Cr1 Ga1 P1 (space group P-62m) / LAK (remark: another spin order may be lower) / magnetic moment per formula unit 1.69 μB
Li2 Mn1 S4 Si1 (space group I-4) / DFT-r2SCAN / net magnetic moment 0.00 μB/formula unit
Ag1 Co4 Fe1 Ga2 (space group P4/mmm) / SCAN+rVV10 (remark: another spin order may be lower) / net moment per formula unit 7.55 μB
Gd1 O8 P2 Y1 (space group I-4m2) / DFT-r2SCAN / magnetic moment per formula unit 7.00 μB
As3 Ba2 Ga1 Ge1 Mn3 (space group P1) / DFT-r2SCAN (remark: the magnetic order is undecided) / total magnetic moment 4.99 μB per formula unit
Ac2 Ca1 Hf1 O6 (space group R3) / DFT-HSE06 / magnetic moment per formula unit 0.00 μB
O6 Sb2 Te1 (space group P2<sub>1</sub>) / DFT-r2SCAN / net moment per formula unit 0.00 μB
Cs1 Po2 U1 (space group P6<sub>3</sub>/mmc) / r²SCAN+rVV10 / magnetic moment 3.0 μB/formula unit
Re6C3N (space group P-6m2) / DFT-r2SCAN / total spin moment per formula unit 0.00 μB
AgGa11O17 (space group Cmcm) / DFT-r2SCAN / magnetic moment 0.00 μB/formula unit
Cs2 F5 O1 V1 (space group Imm2) / r²SCAN+rVV10 / magnetic moment 0.00 μB per formula unit
inverse spinel CuFe<sub>2</sub>O<sub>4</sub> (space group Imma) / HSE06+D3 (remark: D3 may have made this false) / total magnetic moment 1.00 μB per formula unit
MnFeAl4 (space group P4/mmm) / DFT-r2SCAN / magnetic moment per formula unit 0.00 μB
CaLa8Ir4 (space group C2/m) / DFT-r2SCAN / net magnetic moment 0.00 μB per formula unit
Na2Ba(CO3)2 (space group R-3) / r²SCAN+rVV10 / net moment per formula unit 0.00 μB
H2 O6 Pu1 Sb1 (space group P-1) / DFT-r2SCAN / net magnetisation per formula unit 3.0 μ_B